Simulation summary

compound; space group; functional; remark; result
NiPd4In; Cmmm; r²SCAN+rVV10; another spin order may be lower; magnetic moment per formula unit 1.13 μB
MgMnCu2N; P4/mmm; r²SCAN; -; net moment per formula unit 0.00 μB